According to DFT-r2SCAN, the scandium oxide Sc16O15 (R-3m) has a unit-cell volume (hexagonal axes, Z = 3) of 1057 Å³ and a volume per atom of 11.37 Å³.

According to DFT-HSE06, the Ru-Fe-Ni-Al compound Ru2FeNiAl4 (P4mm) has a unit-cell volume of 103.2 Å³ and a number of atoms in the cell of 8.

At the DFT-r2SCAN level, the Mo-Sn compound Mo13Sn2 (I4/mmm) shows a unit-cell volume of 508.8 Å³ and a number of atoms in the cell of 30.

At the r2SCAN+rVV10 level, Ba2PbTi3O9 (P-3m1) shows a unit-cell volume (15 atoms) of 186.7 Å³.

According to r2SCAN+D4, the zirconium tantalum selenide Zr3TaSe8 (R-3m) has a unit-cell volume (hexagonal axes, Z = 3) of 919.1 Å³ and a volume per atom of 25.53 Å³.

According to DFT-HSE06, TiSb2P2 (Amm2) has a unit-cell volume (Z = 2) of 210.9 Å³.

According to DFT-PBEsol, Al5P4As (R3m) has a unit-cell volume (hexagonal axes) of 627.1 Å³ and a number of formula units Z of 3.

According to PET-OMAD-S (machine-learned potential), GaLiNaSbS4 (P2/m) has a unit-cell volume (8 atoms) of 152.5 Å³ and a volume per atom of 19.07 Å³.

According to r2SCAN+U+rVV10, Mn(OH)F (P-3m1) has a unit-cell volume of 82.48 Å³ and a number of formula units Z of 2.

At the PET-OMAD-S (machine-learned potential) level, LuScN2 (Cmmm) shows a unit-cell volume (24 atoms) of 286.1 Å³.

According to DFT-r2SCAN, the scandium carbide Sc5C (R-3m) has a unit-cell volume (hexagonal axes, 18 atoms) of 390.4 Å³.

According to r2SCAN+rVV10, AlB2N3 (Cm) has a unit-cell volume (12 atoms) of 106.4 Å³ and a volume per atom of 8.863 Å³.

At the DFT-HSE06 level, wurtzite InP (P63mc) shows a unit-cell volume of 102.8 Å³ and a number of formula units Z of 2.

According to TM, the tantalum cobalt silicide Ta2CoSi2 (P4/mbm) has a unit-cell volume (Z = 2) of 139.3 Å³ and a volume per atom of 13.93 Å³.

At the DFT-r2SCAN level, Li2CaGeSe4 (I-42m) shows a unit-cell volume of 369.1 Å³, a number of atoms in the cell of 16 and a volume per atom of 23.07 Å³.

At the MACE-MPA-0 (machine-learned potential) level, the potassium copper arsenide K5CuAs2 (R-3m) shows a unit-cell volume (hexagonal axes) of 755.5 Å³ and a number of formula units Z of 3.

At the PET-OMat-S (machine-learned potential) level, the Pt-Au-Cu compound Pt4AuCu (P4/mmm) shows a unit-cell volume (6 atoms) of 92.15 Å³.

At the DFT-r2SCAN level, the cesium potassium actinium chloride CsK3Ac4Cl16 (R-3m) shows a unit-cell volume (hexagonal axes) of 2316 Å³ and a number of formula units Z of 3.

At the EAM (force field) level, D022 TiAl3 (I4/mmm) (remark: doubtful: it relaxed to a cell whose proportions differ from the given one's by over 8%) shows a unit-cell volume (Z = 2) of 133.4 Å³ and a volume per atom of 16.68 Å³.

According to GFN1-xTB (tight binding), the cobalt nickel silicide Co2NiSi6 (P-3m1) has a unit-cell volume of 125.9 Å³ and a number of atoms in the cell of 9.

At the PBE+D3(BJ) level, NbWS3Se (P3m1) shows a unit-cell volume (6 atoms) of 111.5 Å³.

At the r2SCAN+rVV10 level, the potassium strontium phosphide KSrP (Pnma) shows a unit-cell volume (12 atoms) of 376.1 Å³.

According to PET-OMat-S (machine-learned potential), the strontium calcium arsenide SrCa2As2 (P-3m1) has a unit-cell volume of 155.4 Å³, a number of formula units Z of 1 and a volume per atom of 31.07 Å³.

At the DFT-r2SCAN level, In6Sb2SeS3 (Amm2) shows a unit-cell volume (24 atoms) of 599.7 Å³ and a volume per atom of 24.99 Å³.